{"formula": "Ge3Te2Se", "sg": "Pmmn", "xc": "r²SCAN with spin–orbit coupling", "remark": "The undoped crystal's own electrons and holes change the coefficient by 10 μV/K or more up to 10¹⁹ per cm³ at 600 K and up to 10²⁰ at 900 K, and the second set's often at heavier doping and lower temperature too. Those values hang on the gap, and on giving electrons and holes the same relaxation time. r2SCAN usually makes a gap too narrow. HSE06 gives these bands a gap of 0.44 eV", "S (undoped, τ ∝ 1/DOS, 900 K) [μV K⁻¹]": 155}
{"formula": "monoclinic thallium(III) selenide (Tl₂Se₃)", "sg": "C2/c", "xc": "r²SCAN with spin–orbit coupling", "remark": "The undoped crystal's own electrons and holes change the coefficient by 10 μV/K or more up to 10¹⁸ per cm³ at 600 K and up to 10¹⁹ at 900 K, and the second set's often at heavier doping and lower temperature too. Those values, of which some even have their sign reversed, hang on the gap, and on giving electrons and holes the same relaxation time. r2SCAN usually makes a gap too narrow. HSE06 gives these bands a gap of 0.97 eV", "S (undoped, τ ∝ 1/DOS, 600 K) [μV K⁻¹]": -611, "S (undoped, τ ∝ 1/DOS, 900 K) [μV K⁻¹]": -415}
{"formula": "orthorhombic BaTeS₂", "sg": "Imm2", "xc": "HSE06 with spin–orbit coupling", "S (undoped, τ ∝ 1/DOS, 900 K) [μV K⁻¹]": 628}
{"formula": "D022 tantalum trialuminide", "xc": "r²SCAN with spin–orbit coupling", "remark": "The undoped crystal's own electrons and holes change the coefficient by 10 μV/K or more up to 10²¹ per cm³ at 300 K, up to 10²¹ at 600 K and up to 10²¹ at 900 K, and the second set's often at heavier doping and lower temperature too. Those values, of which some even have their sign reversed, hang on the overlap, and on giving electrons and holes the same relaxation time. HSE06 gives these bands no gap", "S (undoped, τ ∝ 1/DOS, 300 K) [μV K⁻¹]": -73, "S (undoped, τ ∝ 1/DOS, 600 K) [μV K⁻¹]": -76, "S (undoped, τ ∝ 1/DOS, 900 K) [μV K⁻¹]": -67}
{"formula": "monoclinic Sn₅Se₇", "sg": "C2/m", "xc": "HSE06 with spin–orbit coupling", "S (undoped, τ ∝ 1/DOS, 600 K) [μV K⁻¹]": 36, "S (undoped, τ ∝ 1/DOS, 900 K) [μV K⁻¹]": 43}
{"formula": "wurtzite-derived cadmium germanium nitride", "xc": "r²SCAN with spin–orbit coupling", "S (undoped, τ ∝ 1/DOS, 900 K) [μV K⁻¹]": -718}
{"formula": "AgMgGaTe3", "sg": "Cm", "xc": "r²SCAN with spin–orbit coupling", "remark": "The undoped crystal's own electrons and holes change the coefficient by 10 μV/K or more up to 10¹⁸ per cm³ at 600 K and up to 10¹⁹ at 900 K, and the second set's often at heavier doping and lower temperature too. Those values, of which some even have their sign reversed, hang on the gap, and on giving electrons and holes the same relaxation time. r2SCAN usually makes a gap too narrow. HSE06 gives these bands a gap of 0.97 eV", "S (undoped, τ ∝ 1/DOS, 300 K) [μV K⁻¹]": -824, "S (undoped, τ ∝ 1/DOS, 600 K) [μV K⁻¹]": -406, "S (undoped, τ ∝ 1/DOS, 900 K) [μV K⁻¹]": -263}
{"formula": "orthorhombic Sc₂GeS₄", "sg": "Pnma", "xc": "HSE06 with spin–orbit coupling", "S (undoped, τ ∝ 1/DOS, 900 K) [μV K⁻¹]": 591}
{"formula": "Ca2PdF6", "sg": "Cmce", "xc": "r²SCAN with spin–orbit coupling", "remark": "The undoped crystal's own electrons and holes change the coefficient by 10 μV/K or more up to 10¹⁸ per cm³ at 900 K, and the second set's often at heavier doping and lower temperature too. Those values hang on the gap, and on giving electrons and holes the same relaxation time. r2SCAN usually makes a gap too narrow. HSE06 gives these bands a gap of 3.76 eV; The holes are so heavy that they may hop rather than move in bands, which the calculation assumes", "S (undoped, τ ∝ 1/DOS, 900 K) [μV K⁻¹]": -848}
{"formula": "tetragonal magnesium cobalt hydride", "xc": "r²SCAN with spin–orbit coupling", "remark": "The undoped crystal's own electrons and holes change the coefficient by 10 μV/K or more up to 10¹⁹ per cm³ at 600 K and up to 10²⁰ at 900 K, and the second set's often at heavier doping and lower temperature too. Those values, of which some even have their sign reversed, hang on the gap, and on giving electrons and holes the same relaxation time. r2SCAN usually makes a gap too narrow. HSE06 gives these bands a gap of 1.32 eV", "S (undoped, τ ∝ 1/DOS, 300 K) [μV K⁻¹]": -607, "S (undoped, τ ∝ 1/DOS, 600 K) [μV K⁻¹]": -331, "S (undoped, τ ∝ 1/DOS, 900 K) [μV K⁻¹]": -244}
{"formula": "tetragonal Sr₄SbPO", "sg": "I4mm", "xc": "HSE06 with spin–orbit coupling", "S (undoped, τ ∝ 1/DOS, 900 K) [μV K⁻¹]": -782}
{"formula": "orthorhombic Sn₂SeS", "sg": "Pmn2₁", "xc": "HSE06 with spin–orbit coupling", "S (undoped, τ ∝ 1/DOS, 600 K) [μV K⁻¹]": -659, "S (undoped, τ ∝ 1/DOS, 900 K) [μV K⁻¹]": -413}
{"formula": "inverse perovskite Sr₃SnO", "xc": "HSE06 with spin–orbit coupling", "S (undoped, τ ∝ 1/DOS, 300 K) [μV K⁻¹]": 38, "S (undoped, τ ∝ 1/DOS, 600 K) [μV K⁻¹]": 27, "S (undoped, τ ∝ 1/DOS, 900 K) [μV K⁻¹]": 24}
{"formula": "orthorhombic SrCaZnAs₂", "sg": "Cmc2₁", "xc": "HSE06 with spin–orbit coupling", "S (undoped, τ ∝ 1/DOS, 600 K) [μV K⁻¹]": -420, "S (undoped, τ ∝ 1/DOS, 900 K) [μV K⁻¹]": -370}
{"formula": "cubic GaAl₃As₄", "sg": "P4̄3m", "xc": "r²SCAN with spin–orbit coupling", "S (undoped, τ ∝ 1/DOS, 900 K) [μV K⁻¹]": -753}
{"formula": "hexagonal zirconium diselenide (ZrSe₂)", "sg": "P6₃mc", "xc": "r²SCAN with spin–orbit coupling", "remark": "The undoped crystal's own electrons and holes change the coefficient by 10 μV/K or more up to 10¹⁸ per cm³ at 600 K and up to 10¹⁹ at 900 K, and the second set's often at heavier doping and lower temperature too. Those values hang on the gap, and on giving electrons and holes the same relaxation time. r2SCAN usually makes a gap too narrow. HSE06 gives these bands a gap of 0.92 eV", "S (undoped, τ ∝ 1/DOS, 600 K) [μV K⁻¹]": 426, "S (undoped, τ ∝ 1/DOS, 900 K) [μV K⁻¹]": 265}
{"formula": "orthorhombic LaInS₃", "sg": "Pnma", "xc": "r²SCAN with spin–orbit coupling", "remark": "The undoped crystal's own electrons and holes change the coefficient by 10 μV/K or more up to 10¹⁸ per cm³ at 900 K, and the second set's often at heavier doping and lower temperature too. Those values hang on the gap, and on giving electrons and holes the same relaxation time. r2SCAN usually makes a gap too narrow. HSE06 gives these bands a gap of 1.79 eV", "S (undoped, τ ∝ 1/DOS, 900 K) [μV K⁻¹]": -649}
{"formula": "orthorhombic La₂ZnSnS₅", "sg": "Cmc2₁", "xc": "r²SCAN with spin–orbit coupling", "remark": "The undoped crystal's own electrons and holes change the coefficient by 10 μV/K or more up to 10¹⁹ per cm³ at 900 K, and the second set's often at heavier doping and lower temperature too. Those values hang on the gap, and on giving electrons and holes the same relaxation time. r2SCAN usually makes a gap too narrow. HSE06 gives these bands a gap of 1.09 eV", "S (undoped, τ ∝ 1/DOS, 600 K) [μV K⁻¹]": -277, "S (undoped, τ ∝ 1/DOS, 900 K) [μV K⁻¹]": -273}
{"formula": "GeTe2", "sg": "I-42d", "xc": "r²SCAN with spin–orbit coupling", "remark": "The undoped crystal's own electrons and holes change the coefficient by 10 μV/K or more up to 10¹⁹ per cm³ at 600 K and up to 10²⁰ at 900 K, and the second set's often at heavier doping and lower temperature too. Those values, of which some even have their sign reversed, hang on the gap, and on giving electrons and holes the same relaxation time. r2SCAN usually makes a gap too narrow. HSE06 gives these bands a gap of 0.61 eV", "S (undoped, τ ∝ 1/DOS, 300 K) [μV K⁻¹]": 161, "S (undoped, τ ∝ 1/DOS, 600 K) [μV K⁻¹]": 17, "S (undoped, τ ∝ 1/DOS, 900 K) [μV K⁻¹]": -38}
{"formula": "Cu2HgGeTe2Se2", "sg": "C2", "xc": "r²SCAN with spin–orbit coupling", "remark": "The undoped crystal's own electrons and holes change the coefficient by 10 μV/K or more up to 10¹⁹ per cm³ at 300 K, up to 10²⁰ at 600 K and up to 10²⁰ at 900 K, and the second set's often at heavier doping and lower temperature too. Those values, of which some even have their sign reversed, hang on the overlap, and on giving electrons and holes the same relaxation time. r2SCAN can close a real gap. HSE06 gives these bands a gap of 0.34 eV", "S (undoped, τ ∝ 1/DOS, 300 K) [μV K⁻¹]": -91, "S (undoped, τ ∝ 1/DOS, 600 K) [μV K⁻¹]": -93, "S (undoped, τ ∝ 1/DOS, 900 K) [μV K⁻¹]": -88}
{"formula": "orthorhombic Ag₂HgSiS₄", "sg": "Pmn2₁", "xc": "r²SCAN with spin–orbit coupling", "remark": "The undoped crystal's own electrons and holes change the coefficient by 10 μV/K or more up to 10¹⁸ per cm³ at 900 K, and the second set's often at heavier doping and lower temperature too. Those values hang on the gap, and on giving electrons and holes the same relaxation time. r2SCAN usually makes a gap too narrow. HSE06 gives these bands a gap of 1.65 eV", "S (undoped, τ ∝ 1/DOS, 600 K) [μV K⁻¹]": -791, "S (undoped, τ ∝ 1/DOS, 900 K) [μV K⁻¹]": -532}
{"formula": "monoclinic Ba₃SrCa₂Te₆", "sg": "C2/m", "xc": "r²SCAN with spin–orbit coupling", "S (undoped, τ ∝ 1/DOS, 900 K) [μV K⁻¹]": -179}
{"formula": "ThGeTe", "sg": "I4/mmm", "xc": "HSE06 with spin–orbit coupling", "S (undoped, τ ∝ 1/DOS, 600 K) [μV K⁻¹]": 11}
{"formula": "monoclinic BaSn₂S₃", "sg": "P2₁/m", "xc": "r²SCAN with spin–orbit coupling", "S (undoped, τ ∝ 1/DOS, 900 K) [μV K⁻¹]": 69}
{"formula": "rhombohedral HgCdTeSe", "sg": "R3m", "xc": "r²SCAN with spin–orbit coupling", "remark": "The undoped crystal's own electrons and holes change the coefficient by 10 μV/K or more up to 10¹⁹ per cm³ at 300 K, up to 10¹⁹ at 600 K and up to 10²⁰ at 900 K, and the second set's often at heavier doping and lower temperature too. Those values, of which some even have their sign reversed, hang on the overlap, and on giving electrons and holes the same relaxation time. r2SCAN can close a real gap. HSE06 gives these bands a gap of 0.10 eV", "S (undoped, τ ∝ 1/DOS, 300 K) [μV K⁻¹]": -85, "S (undoped, τ ∝ 1/DOS, 600 K) [μV K⁻¹]": -78, "S (undoped, τ ∝ 1/DOS, 900 K) [μV K⁻¹]": -70}
{"formula": "cubic ruthenium ditelluride (RuTe₂)", "sg": "Pa3̄", "xc": "r²SCAN with spin–orbit coupling", "remark": "The undoped crystal's own electrons and holes change the coefficient by 10 μV/K or more up to 10¹⁸ per cm³ at 300 K, up to 10²⁰ at 600 K and up to 10²¹ at 900 K, and the second set's often at heavier doping and lower temperature too. Those values, of which some even have their sign reversed, hang on the gap, and on giving electrons and holes the same relaxation time. r2SCAN usually makes a gap too narrow. HSE06 gives these bands a gap of 0.72 eV", "S (undoped, τ ∝ 1/DOS, 300 K) [μV K⁻¹]": -395, "S (undoped, τ ∝ 1/DOS, 600 K) [μV K⁻¹]": -177, "S (undoped, τ ∝ 1/DOS, 900 K) [μV K⁻¹]": -119}
{"formula": "beta-tin selenide", "xc": "r²SCAN with spin–orbit coupling", "remark": "The undoped crystal's own electrons and holes change the coefficient by 10 μV/K or more up to 10¹⁸ per cm³ at 600 K and up to 10¹⁹ at 900 K, and the second set's often at heavier doping and lower temperature too. Those values hang on the gap, and on giving electrons and holes the same relaxation time. r2SCAN usually makes a gap too narrow. HSE06 gives these bands a gap of 0.45 eV", "S (undoped, τ ∝ 1/DOS, 300 K) [μV K⁻¹]": 325, "S (undoped, τ ∝ 1/DOS, 600 K) [μV K⁻¹]": 85, "S (undoped, τ ∝ 1/DOS, 900 K) [μV K⁻¹]": -12}
{"formula": "orthorhombic CuScHfS₄", "sg": "Imma", "xc": "HSE06 with spin–orbit coupling", "S (undoped, τ ∝ 1/DOS, 600 K) [μV K⁻¹]": -678, "S (undoped, τ ∝ 1/DOS, 900 K) [μV K⁻¹]": -467}
{"formula": "tetragonal Cu₉SbAs₂S₁₂", "sg": "I4̄2m", "xc": "HSE06 with spin–orbit coupling", "S (undoped, τ ∝ 1/DOS, 300 K) [μV K⁻¹]": -730, "S (undoped, τ ∝ 1/DOS, 600 K) [μV K⁻¹]": -363, "S (undoped, τ ∝ 1/DOS, 900 K) [μV K⁻¹]": -230}
{"formula": "tetragonal bismuth copper oxyselenide (BiCuOSe)", "sg": "P4/nmm", "xc": "r²SCAN with spin–orbit coupling", "remark": "The undoped crystal's own electrons and holes change the coefficient by 10 μV/K or more up to 10¹⁸ per cm³ at 300 K, up to 10²⁰ at 600 K and up to 10²⁰ at 900 K, and the second set's often at heavier doping and lower temperature too. Those values, of which some even have their sign reversed, hang on the gap, and on giving electrons and holes the same relaxation time. r2SCAN usually makes a gap too narrow. HSE06 gives these bands a gap of 0.72 eV", "S (undoped, τ ∝ 1/DOS, 300 K) [μV K⁻¹]": -317, "S (undoped, τ ∝ 1/DOS, 600 K) [μV K⁻¹]": -144, "S (undoped, τ ∝ 1/DOS, 900 K) [μV K⁻¹]": -109}
{"formula": "rhombohedral SnP₂Se₃S₃", "sg": "R3", "xc": "r²SCAN with spin–orbit coupling", "remark": "The undoped crystal's own electrons and holes change the coefficient by 10 μV/K or more up to 10¹⁸ per cm³ at 900 K, and the second set's often at heavier doping and lower temperature too. Those values hang on the gap, and on giving electrons and holes the same relaxation time. r2SCAN usually makes a gap too narrow. HSE06 gives these bands a gap of 1.51 eV", "S (undoped, τ ∝ 1/DOS, 600 K) [μV K⁻¹]": -811, "S (undoped, τ ∝ 1/DOS, 900 K) [μV K⁻¹]": -509}
{"formula": "monoclinic Zn₃Te₂Se", "sg": "Cc", "xc": "r²SCAN with spin–orbit coupling", "S (undoped, τ ∝ 1/DOS, 900 K) [μV K⁻¹]": -863}